Formula & Space group & Method & Result \\
\hline
Sn2P2TeSe & Imm2 & PET-OMat-S (machine-learned potential) & unit cell volume (12 atoms) 314.1 Å³; volume per atom 26.17 Å³ \\
bcc Ta & - & DFT (r2SCAN) & unit cell volume (2 atoms) 36.38 Å³ \\
AgAl5Ni & R3m, #160 & DFT (r2SCAN) & unit cell volume (hexagonal axes) 319.0 Å³; number of atoms in the cell 21 \\
NiPdSi2 & Pmn21, #31 & DFT-PBEsol & unit cell volume 106.1 Å³; number of atoms in the cell 8 \\
antiperovskite BiCa3N & - & DFT-PBE & unit cell volume 118.9 Å³; number of formula units Z 1 \\
CaNO2Ta & P4/mmm, #123 & SCAN & unit cell volume (5 atoms) 63.48 Å³ \\
Br5Ce2F2 & Cmmm, #65 & r2SCAN+U & unit cell volume 603.0 Å³; number of atoms in the cell 18 \\
FeNbTa2Zr2 & C2/m, #12 & DFT (r2SCAN) & unit cell volume (Z = 2) 223.1 Å³ \\
S2W & Fd-3m, #227 & PET-MAD-S 1.6 (machine-learned potential) & unit cell volume 853.7 Å³; number of formula units Z 16 \\
In4N2PSb & Cm, #8 & DFT-PBEsol & unit cell volume 347.8 Å³; number of formula units Z 2; volume per atom 21.74 Å³ \\
orthorhombic LaFeO3 & Pnma & BEEF-vdW & unit cell volume (Z = 4) 251.6 Å³ \\
CsCl-type LiMg & - & r2SCAN+D3(BJ) & unit cell volume 39.18 Å³; number of atoms in the cell 2 \\
AuInSn2 & P4mm, #99 & DFT-PBEsol & unit cell volume (4 atoms) 92.70 Å³; volume per atom 23.17 Å³ \\
PrCo2Al & Pmma & DFT (r2SCAN) & unit cell volume 146.3 Å³; number of atoms in the cell 8 \\
F6InRb2Sc & Fm-3m, #225 & DFT-PBE & unit cell volume 807.6 Å³; number of atoms in the cell 40 \\
RbAu & Pm-3m & PET-MAD-S 1.6 (machine-learned potential) & unit cell volume 67.38 Å³; number of formula units Z 1; volume per atom 33.69 Å³ \\
AgPt2Sc & I4/mmm, #139 & DFT (r2SCAN) & unit cell volume (8 atoms) 131.8 Å³; volume per atom 16.47 Å³ \\
SnZnO2 & C2/m & rev-vdW-DF2 & unit cell volume 247.1 Å³; number of formula units Z 4 \\
Zn3Cd3SnGe5As12 & P1 & MACE-MPA-0 (machine-learned potential) & unit cell volume 609.6 Å³; number of atoms in the cell 24 \\
Sc3Se & Pnma, #62 & r2SCAN+rVV10 & unit cell volume 346.1 Å³; number of formula units Z 4; volume per atom 21.63 Å³ \\
TaTi3C2 & P-3m1 & DFT-PBEsol & unit cell volume 155.4 Å³; number of atoms in the cell 12 \\
CoCu & P-6m2, #187 & PET-OMat-S (machine-learned potential) & unit cell volume (Z = 1) 22.69 Å³ \\
KCuZrTeSe2 & Pnma & DFT (r2SCAN) & unit cell volume (24 atoms) 644.9 Å³ \\
Ga2InPSb2 & P3m1, #156 & DFT (r2SCAN) & unit cell volume (6 atoms) 167.6 Å³ \\